Computed values

With r²SCAN, we obtain for tetragonal LaAu₂GaAl₄ [#129] a ΔE_hull of 0.0 meV atom⁻¹, an E_coh of 4.17 eV atom⁻¹, a density of states at the Fermi level of 0.24 per eV per atom, a band-structure Sommerfeld coefficient γ_band of 4.48 mJ/(mol K²), a theoretical density of 7.52 g cm⁻³ and a ΔHf (incl. SOC) of -0.697 eV atom⁻¹.
Calculations on tetragonal Ta₄Ru₅Al [#123] with r²SCAN yield a ΔE_hull of 86 meV atom⁻¹, an E_coh of 7.19 eV atom⁻¹, a density of states at the Fermi level of 0.61 per eV per atom, a band-structure Sommerfeld coefficient γ_band of 14.3 mJ/(mol K²), a theoretical density of 13.66 g cm⁻³ and a ΔHf (incl. SOC) of -0.513 eV atom⁻¹.
Calculations on hexagonal Y₃Mg₃Ag₂Au [#189] with r²SCAN yield a ΔE_hull of 11 meV atom⁻¹, an E_coh of 3.39 eV atom⁻¹, a density of states at the Fermi level of 0.82 per eV per atom, a band-structure Sommerfeld coefficient γ_band of 17.37 mJ/(mol K²), a theoretical density of 5.97 g cm⁻³ and a ΔHf (incl. SOC) of -0.439 eV atom⁻¹.
Calculations on cubic ScNiSn [#216] with r²SCAN yield a frequency of the lowest Γ-point optical mode (negative values denote imaginary frequencies) of 166.5 cm^-1, an average linear CTE at room temperature of 10.68 ppm/°C, a mode-averaged Grüneisen parameter at room temperature of 1.586, a Cp(300 K) of 73.95 J/(mol K) and an entropy at 298.15 K of 102.57 J/(mol K).
With r²SCAN, we obtain for orthorhombic SrRhAl₂ [#63] a ΔE_hull of 31 meV atom⁻¹, an E_coh of 4.29 eV atom⁻¹, a density of states at the Fermi level of 0.49 per eV per atom, a band-structure Sommerfeld coefficient γ_band of 4.60 mJ/(mol K²) and a theoretical density of 4.60 g cm⁻³.
With r²SCAN, we obtain for BiAlRhO6 [P-31c] a ΔE_hull of 81 meV atom⁻¹, an E_coh of 4.69 eV atom⁻¹, a density of states at the Fermi level of 0.27 per eV per atom, a band-structure Sommerfeld coefficient γ_band of 5.67 mJ/(mol K²), a theoretical density of 7.30 g cm⁻³ and a ΔHf (incl. SOC) of -1.485 eV atom⁻¹.
Calculations on monoclinic Ba₃PdAl₁₀O₂₀ [#12] with r²SCAN yield a Cv (T = 50 K) of 78 J/(mol K), a Cv (T = 100 K) of 207 J/(mol K), a Cv (T = 200 K) of 435 J/(mol K), a Cv (T = 298 K) of 581 J/(mol K), a Cv (T = 600 K) of 758 J/(mol K) and a Cv (T = 1000 K) of 813 J/(mol K).
Calculations on Ba4CuAgAu2O8 [I4/mmm] (at 7.5 GPa) with PBEsol+DMFT yield a Sommerfeld parameter γ of 19.92 mJ/(mol K²).